Simulation summary

According to r²SCAN, SnAgLa2 (space group Fm-3m) has an E_f of -0.6 eV atom⁻¹.
At the r²SCAN level, ZnPd5Mn2 (space group Pbam) shows an E_f of -0.5 eV atom⁻¹.
At the PET-OMat-S (machine-learned potential) level, Pt8Pd (space group I4/mmm) shows an E_f of 0.0 eV atom⁻¹.
At the r²SCAN level, AlIn4P2N3 (space group Imm2) shows an E_f of -0.2 eV atom⁻¹.
According to r²SCAN, Al5TiSc4 (space group P4/mmm) has an E_f of -0.4 eV atom⁻¹.
According to rSCAN, Ba4SrTe5 (space group I4/mmm) (remark: doubtful: it includes the strain energy of another functional's geometry) has an E_f of -2.1 eV atom⁻¹.
At the rVV10 level, RuI3 (space group R-3) shows an E_f of -0.5 eV atom⁻¹. Experiment gives RuI3 (phase not stated) a formation enthalpy of -65.7 kJ/mol (298 K).
According to PBEsol, Al2NiTi (space group P4/mmm) has an E_f of -0.6 eV atom⁻¹.
At the r²SCAN level, K2ZrO4 (space group Pbcn) shows an E_f of -2.3 eV atom⁻¹.
At the PET-MAD-S 1.6 (machine-learned potential) level, TlLi2I3 (space group P-4m2) shows an E_f of -1.3 eV atom⁻¹.
According to r²SCAN, BeGaAsTe (space group R3m) has an E_f of -0.4 eV atom⁻¹.
At the r2SCAN+D3(BJ)-ATM level, Pd5ZrCa4 (space group P4/mmm) shows an E_f of -0.7 eV atom⁻¹.
According to r2SCAN+rVV10, Bi2KCs3O5 (space group Cm) has an E_f of -1.5 eV atom⁻¹.
At the LDA level, Sc2Sn2Te5 (space group P-3m1) shows an E_f of -0.7 eV atom⁻¹.
According to rSCAN, TaCo4Ga3 (space group I4/mmm) (remark: doubtful: it includes the strain energy of another functional's geometry) has an E_f of -0.3 eV atom⁻¹.
According to r²SCAN, PbCmV2O8 (space group I-4m2) has an E_f of -2.5 eV atom⁻¹.
At the r²SCAN level, CuKP2O6 (space group C2/c) shows an E_f of -2.1 eV atom⁻¹.
At the OFR2 level, Ru3Ta2Y (space group P4/mmm) shows an E_f of -0.4 eV atom⁻¹.
At the r²SCAN level, NbIrAgAl (space group P42/mmc) shows an E_f of -0.2 eV atom⁻¹.
At the RPA@r2SCAN level, Cu2Nb (space group Immm) shows an E_f of 0.1 eV atom⁻¹.
According to r²SCAN, Ra2NaO6I (space group Fm-3m) has an E_f of -2.0 eV atom⁻¹.
At the PBEsol level, SrAlO(BO3) (space group Ccc2) shows an E_f of -2.9 eV atom⁻¹.
According to HSE06, SrGeSe2 (space group Cm) has an E_f of -1.2 eV atom⁻¹.
According to r²SCAN, W3V4Nb2 (space group P-3m1) has an E_f of 0.0 eV atom⁻¹.
At the LDA level, Cd2SeTe (space group P4/nmm) shows an E_f of -0.3 eV atom⁻¹.
According to r²SCAN, Al2Ba4Ge2AsP (space group Pm) has an E_f of -0.9 eV atom⁻¹.
At the LDA level, Cu4Ni3Co (space group P-4m2) shows an E_f of 0.1 eV atom⁻¹.
At the r2SCAN+U level, LiBeCrP2O8 (space group P3) shows an E_f of -2.6 eV atom⁻¹.
According to PBEsol, ReTa4Si3 (space group I4/mcm) has an E_f of -0.6 eV atom⁻¹.
At the RPA@r2SCAN level, TiMnSb (space group P4/nmm) shows an E_f of -0.4 eV atom⁻¹.
According to r2SCAN+rVV10, MgCd2Se3 (space group Imm2) has an E_f of -1.0 eV atom⁻¹.
At the r2SCAN+U level, VMgSiO5 (space group P1) shows an E_f of -2.9 eV atom⁻¹.